Computed values

DFT-HSE06 run on Ga(IO3)3 in P63 finished: ion-clamped dielectric constant = 3.63, optical refractive index = 1.90, linear birefringence = 0.105, sub-gap reflectivity R = 0.097, optical polarizability = 21.4 Å³ per formula unit
DFT-r2SCAN run on GePt3Sr in P4/nmm, #129 finished: bulk modulus = 133 GPa
DFT-r2SCAN run on NiRu3W2 in Cm, #8, under biaxial strain of -2.4% in the (100) plane finished: length of lattice vector a = 9.146 Å, cell parameter along the b axis = 2.656 Å, unit cell dimension c = 7.376 Å, ρ_calc = 14.71 g/cm3, average nearest-neighbor distance = 2.604 Å, shortest Ni nearest-neighbour distance = 2.571 Å
r²SCAN with HSE06 band edges run on orthorhombic Ba2SiO4 in Pnma, K on Ba's site, site 4c at 0.34 0.25 0.92, in the growth that favours it most (remark: further charges may be stable) finished: defect formation energy at the valence band maximum (q = +1) = 1.46 eV, defect formation energy at the valence band maximum (q = 0) = 0.98 eV, defect formation energy at the valence band maximum (q = -1) = 2.10 eV
r²SCAN+U run on CaBiCoO5 in P21/c finished: unsigned on-site spin magnetic moment (Co, w/ SOC) = 2.85 Bohr magnetons
DFT-r2SCAN run on La5MgZn4 in P4/mmm, #123 finished: stiffness coefficient c11 = 65.3 GPa, stiffness coefficient c12 = 36.9 GPa, stiffness coefficient c13 = 35.5 GPa, stiffness coefficient c33 = 59.3 GPa, stiffness coefficient c44 = 36.0 GPa, stiffness coefficient c66 = 35.6 GPa
DFT-r2SCAN run on O5Se2Y2Zr2 in I4/mmm, #139 finished: ∂Eg/∂p = -9.6 meV/GPa, computed band gap volume deformation potential = 1.17 eV, computed volume deformation potential of the minimum direct band gap = 1.17 eV, bulk modulus of elasticity = 121 GPa
DFT-HSE06 run on In2TiS5 in C2/m finished: computed bandgap = 1.7 eV
r²SCAN+rVV10 run on Br10IrLu6 in P-1, #2 finished: net magnetic moment μ = 0.1 μB/atom
DFT-r2SCAN run on BaZn2Si2 in I4/mmm finished: 400–700 nm absorption cross section per volume of a sphere in water in the small-particle limit = 10 μm²/μm³, 700–1350 nm absorption cross section per volume of a sphere in water in the small-particle limit = 5.0 μm²/μm³
DFT-r2SCAN run on CaCu2F8 in I422, #97 finished: B/G = 5.56, longitudinal sound velocity vL = 3.64 km s⁻¹, shear wave velocity = 1.38 km s⁻¹, average elastic wave velocity vm = 1.57 km s⁻¹, Debye temperature (ΘD) = 198 K, minimum lattice thermal conductivity = 0.64 W m⁻¹ K⁻¹
r²SCAN+rVV10 run on Bi2IrO5 in Pbam, #55 finished: maximum on-site magnetic moment = 0.32 Bohr magnetons, volume magnetization μ0M = 0.00 T, magnitude of the spin polarisation of the Fermi-level density of states = 0.00 %, energetic preference for ferromagnetism over the lowest-lying alternative ordering = -11 meV per magnetic atom
r²SCAN+rVV10 run on BN(0001) (P6_3/mmc) with a TaO2(100) (P4_2/mnm) overlayer finished: shortest nearest-neighbor distance across the interface = 3.01 Å, dipole potential step across the interface = -0.00301 eV
r²SCAN+U run on F6Rb2W in P-3m1, #164 finished: rubidium electric field gradient (Vzz) = -0.25 ×10²¹ V/m², EFG asymmetry (Rb) = 0.00, magnitude of the Rb quadrupole coupling constant = 0.811 MHz, highest pure quadrupole resonance frequency of rubidium = 0.406 MHz, tungsten electric field gradient (Vzz) = 40.4 ×10²¹ V/m², EFG asymmetry (W) = 0.00
DFT-r2SCAN run on O4TiZn2 in Fd-3m, #227, at T = 600 K finished: frequency at 50% cumulative lattice thermal conductivity for 100 nm grains = 87 cm⁻¹, frequency at 90% cumulative lattice thermal conductivity for 100 nm grains = 302 cm⁻¹
r²SCAN+SOC run on Ga2TiO5 in P21, holes finished: maximum S²σ/τ at room temperature = 5.4 ×10¹⁰ W/(m K² s), maximum S²σ/τ at 600 K = 12 ×10¹⁰ W/(m K² s)
r²SCAN with HSE06 band edges run on ZrP2O7 in Pnnm, O vacancy, site 8h at 0.2 0.93 0.27 (remark: further charges may be stable; The perfect crystal gains by a distortion that a defect or a carrier set off in another calculation, so it is probably unstable at 0 K, and these numbers are for the undistorted form) finished: zero-phonon energy for electron capture at a centre of charge +1 = 3.67 eV, relaxation energy E_rel (electron capture, initial charge +1) = 2.34 eV, mean phonon energy ħω for electron capture at q = +1 = 71 meV, classical energy barrier to non-radiative electron capture by the defect in charge state +1 = 0.19 eV, photoluminescence linewidth at room temperature for recombination of a conduction-band electron with the defect in charge state +1 = 1.02 eV
DFT-r2SCAN run on CdO2Sr2Te2Zn in Cm, #8 finished: electron band mass = 0.22 m₀
r²SCANh run on Cr2SiO4 in Fddd finished: Cr spin magnetic moment ms = 2.98 Bohr magnetons
HSE06+SOC run on Al2O6W in P4_2/mnm, #136, free carriers (electrons) finished: Seebeck coefficient (1e+18 cm⁻³ doping, 300 K) = -506 uV/K, Seebeck coefficient (1e+19 cm⁻³ doping, 300 K) = -310 uV/K, Seebeck coefficient (1e+20 cm⁻³ doping, 300 K) = -134 uV/K, Seebeck coefficient (1e+21 cm⁻³ doping, 300 K) = -36 uV/K
r²SCAN+rVV10 run on amorphous Sn44Zn30Si14In12 oxide (remark: a learned potential made the glass) finished: density d = 5.77 g/cm3
DFT-r2SCAN run on Cu2Mg8Pd in C2/m, #12 finished: copper electric field gradient (Vzz) = 1.36 ×10²¹ V/m², EFG asymmetry (Cu) = 0.82, magnitude of the Cu quadrupole coupling constant = 7.26 MHz, highest pure quadrupole resonance frequency of copper = 4.02 MHz
GFN1-xTB (tight binding) run on Ga5Al3P8 in P3m1 finished: atomic volume = 22 Å³/atom
DFT-r2SCAN run on Al5Co2 in R-3m, #166, alternating spin-up and spin-down (11-20) planes (remark: doubtful: it includes the strain energy of another functional's geometry) finished: relative energy (reference: run with ferromagnetic initial moments) = 17.56 meV per Co atom
r²SCAN+U run on CoGeIrO6 in P-31c, #163 finished: Ir 5d electron count per atom (filled states) = 6.1, occupied Ir 5d band center relative to the valence band maximum = -4.88 eV, O 2p electron count per atom (filled states) = 4.9, occupied O 2p band center relative to the valence band maximum = -3.79 eV
DFT-r2SCAN run on Au4CuSn in Pmmm, #47 finished: ⟨q_Bader⟩(Cu) = 0.42 e, ⟨q_Bader⟩(Au) = -0.25 e, ⟨q_Bader⟩(Sn) = 0.58 e
DFT-r2SCAN run on β-Ge2Mo finished: modulus of rigidity = 151 GPa, elastic modulus (E) = 353 GPa
DFT-r2SCAN run on B2CaO6Zr in R-3, #148 finished: static k value = 12
DFT-r2SCAN run on CuMgO8P2Sr in P-1, #2 finished: stiffness coefficient c44 = 61.5 GPa, stiffness coefficient c55 = 48.9 GPa, stiffness coefficient c66 = 54.1 GPa, stiffness coefficient c14 = 9.0 GPa, stiffness coefficient c15 = 22.6 GPa, stiffness coefficient c16 = 6.4 GPa
DFT-r2SCAN run on Ge3MoSiTi in C2, #5 finished: min. optical phonon freq. at Γ (imag. as negative) = 120.7 cm⁻¹
DFT-HSE06 run on Cu2LiS4Ta in P-42m, #111, temperature: 300 finished: maximum directional lattice thermal conductivity κ_lat at room temperature (BTE with HSE06 force constants) = 5.46 W m⁻¹ K⁻¹, κL,avg (300 K, isotopically pure, BTE, HSE06) = 4.30 W m⁻¹ K⁻¹, fractional four-phonon scattering rate Γ4/Γ_tot of heat-carrying phonons at room temperature from the HSE06 Boltzmann transport equation (BTE) = 11.9 %, phonon mean free path at which the normalized cumulative κL reaches 0.5 (BTE with HSE06, T = 300 K) = 97.0 nm, phonon thermal conductivity along a at room temperature from the BTE with HSE06 force constants = 5.46 W m⁻¹ K⁻¹, κL along b at room temperature (BTE, HSE06) = 5.46 W m⁻¹ K⁻¹
MS2 run on Br6Li2RbSb in R-3, #148, under biaxial strain of -1.6% in the (0001) plane finished: atomic volume = 34 Å³/atom